Computed values

[rev-vdW-DF2] LiSr3Bi4I2 (lithium strontium bismuth iodide) (I4/mmm): unit-cell volume (Z = 2) = 660.8 Å³
[r²SCAN] YHf3N5 (yttrium hafnium nitride) (Cm): unit cell volume (Z = 2) = 261.2 Å³, volume per atom = 14.51 Å³
[GGA-PBEsol] Mg-Zr-Co compound MgZrCo (Cmcm): unit cell volume (Z = 4) = 216.4 Å³
[r²SCAN] Bi12AlO20 (I23): unit cell volume = 1032 Å³, number of atoms in the cell = 66
[PBE+D3(BJ)] AlB7N8 (Cmm2): conventional cell volume (Z = 2) = 295.9 Å³, volume per atom = 9.247 Å³
[PET-OMat-S+D3(BJ) (machine-learned potential)] ScAlN2 (scandium aluminum nitride) (C2): volume of the conventional unit cell = 235.6 Å³, number of formula units Z = 6, volume per atom = 9.816 Å³
[r²SCAN] La-Mg-Co compound La2MgCo2 (Immm): volume of the conventional unit cell = 229.5 Å³, number of formula units Z = 2
[r2SCAN+rVV10] Ba2(C2O4)F2 (C2/m): volume of the unit cell (20 atoms) = 323.6 Å³
[r2SCAN+U] Rb2U3WO12 (rubidium uranium tungsten oxide) (C2/m): unit cell volume = 663.1 Å³, number of formula units Z = 2, volume per atom = 18.42 Å³
[GGA-PBE] Mn3SnC (R-3m): unit cell volume (hexagonal axes, 15 atoms) = 181.4 Å³
[PET-OMAD-S (machine-learned potential)] Ti8Si2C3N (Cm): volume of the unit cell = 343.2 Å³, number of atoms in the cell = 28, volume per atom = 12.26 Å³
[SevenNet-l3i5 (machine-learned potential)] LiAlS2 (P3m1): volume of the unit cell = 255.1 Å³, number of atoms in the cell = 12, volume per atom = 21.26 Å³
[r2SCAN+rVV10] SrTeSe2 (Pm): conventional cell volume (Z = 1) = 117.1 Å³
[SevenNet-l3i5+D3(BJ) (machine-learned potential)] K3RbBeSb2 (potassium rubidium beryllium antimonide) (R3m): unit-cell volume (hexagonal axes) = 850.6 Å³, number of formula units Z = 3, volume per atom = 40.50 Å³
[MACE-MPA-0 (machine-learned potential)] RuVMo2N2 (ruthenium vanadium molybdenum nitride) (Amm2): cell volume V = 141.3 Å³, number of formula units Z = 2
[rev-vdW-DF2] PbCd2SeS2 (Cm): volume of the conventional unit cell = 359.3 Å³, number of formula units Z = 2
[r2SCAN+U] Mn2B6O11 (P4bm): unit cell volume = 313.5 Å³, number of formula units Z = 2
[r²SCAN] Nb5Cu4Si4 (niobium copper silicide) (I4/m): cell volume (26 atoms) = 372.1 Å³
[r²SCAN] Sc2GeSe (Cmcm): unit cell volume (Z = 4) = 315.7 Å³
[DFT-LDA] LaAgO2 (lanthanum silver oxide) (R-3m): unit cell volume (hexagonal axes) = 224.6 Å³, number of formula units Z = 3, volume per atom = 18.72 Å³
[optB86b-vdW] CaHN (Pnma): unit-cell volume (Z = 4) = 133.7 Å³, volume per atom = 11.15 Å³
[r²SCAN] Y-Fe-Al compound YFeAl (Imma): unit cell volume (Z = 4) = 224.0 Å³, volume per atom = 18.67 Å³
[r²SCAN] LaNi4Be (P-6m2): unit cell volume (6 atoms) = 81.36 Å³
[r²SCAN] La-Mg-Sn compound La3MgSn12 (P4/mmm): cell volume V (Z = 1) = 433.6 Å³, volume per atom = 27.10 Å³